Calculations on the C11b TaNi2(001)/cubic potassium zinc fluoride (100) interface, fit 2 with r²SCAN+rVV10 (remark: this method failed a lab check: work of separation) yield a W_sep of 1.05 J/m^2.

Calculations on the tetragonal tin(100)/tetragonal pentatantalum trisilicide (101) interface with r²SCAN+rVV10 yield a W_sep of 2.56 J/m^2, a shortest film–substrate distance of 2.80 Å and an interfacial contact potential of 0.231 eV.

Calculations on Pnma Pd3B(001) on P-4m2 CdZnTe2(100) [zincblende (110)] with r²SCAN+rVV10 (remark: this method failed a lab check: work of separation) yield a W_sep of 1.38 J/m^2.

Calculations on the cubic SrTl(111)/H-phase Ti2AlN(0001) interface with r²SCAN+rVV10 yield a W_sep of 2.64 J/m^2, a shortest film–substrate distance of 2.91 Å and an interfacial contact potential of -1.47 eV.

Calculations on the iridium(111)/Sr-ended strontium zirconate (010) interface with r²SCAN+rVV10 (remark: this method failed a lab check: a work of adhesion's change between two substrates) yield a W_sep of 1.12 J/m^2, an interfacial work of adhesion (bounded above by 2γ of the metal) of 1.12 J/m^2 and a contact angle of 128 degrees.

Calculations on the corundum-type Mg4Nb2O9(0001)/antifluorite sodium telluride (111) interface with r²SCAN+rVV10 yield a W_sep of 1.30 J/m^2, a shortest film–substrate distance of 2.40 Å and an interfacial dipole energy of -0.208 eV.

With r²SCAN+rVV10, we obtain for the rhombohedral RbErO2(10-14)/M'-type gadolinium tantalate (010) interface a W_sep of 0.92 J/m^2, a shortest film–substrate distance of 2.24 Å and an interfacial dipole energy of -2.12 eV.

With r²SCAN+rVV10, we obtain for the orthorhombic Pb2OClF(010)/cubic germanium(110) interface, fit 3 a W_sep of 0.562 J/m^2, a shortest film–substrate distance of 2.38 Å and an interfacial dipole energy of 0.122 eV.

With r²SCAN+rVV10, we obtain for the cubic zinc sulfide (110)/rhombohedral cesium dichloroiodide (01-12) interface a W_sep of 0.39 J/m^2, a shortest film–substrate distance of 2.47 Å and an interfacial dipole energy of 0.66 eV.

With r²SCAN+rVV10, we obtain for the rhombohedral Ba2NF(0001)/indium monoselenide (0001) [P-6m2] interface a W_sep of 0.45 J/m^2, a shortest film–substrate distance of 3.11 Å and an interfacial dipole energy of -1.57 eV.

With r²SCAN+rVV10, we obtain for the iridium(001)/corundum-structured indium oxide (0001) interface (remark: this method failed a lab check: a work of adhesion's change between two substrates) a W_sep of 1.70 J/m^2, an interfacial work of adhesion (bounded above by 2γ of the metal) of 1.70 J/m^2 and a contact angle of 121 degrees.

Calculations on the tetragonal copper gallium diselenide (101)/rhombohedral strontium cyanamide (01-12) interface, fit 3 with r²SCAN+rVV10 yield a W_sep of 0.578 J/m^2, a shortest film–substrate distance of 1.99 Å and an interfacial dipole energy of 1.05 eV.

With r²SCAN+rVV10, we obtain for the hexagonal NbAu2(10-10)/cubic zinc sulfide (110) interface (remark: this method failed a lab check: work of separation) a W_sep of 1.98 J/m^2.

With r²SCAN+rVV10, we obtain for the tetragonal scandium phosphate (110)/wurtzite-derived Zn2PN3(100) interface a W_sep of 0.36 J/m^2, a shortest film–substrate distance of 2.21 Å and an interfacial dipole energy of -0.63 eV.

Calculations on the tetragonal zinc fluoride (100)/cubic gallium arsenide (110) interface with r²SCAN+rVV10 yield a W_sep of 0.889 J/m^2, a shortest film–substrate distance of 1.91 Å and an interfacial dipole energy of 0.173 eV.

Calculations on the chalcopyrite copper indium telluride (001)/tetragonal Bi2OS2(001) interface with r²SCAN+rVV10 yield a W_sep of 0.19 J/m^2 and a shortest film–substrate distance of 3.39 Å.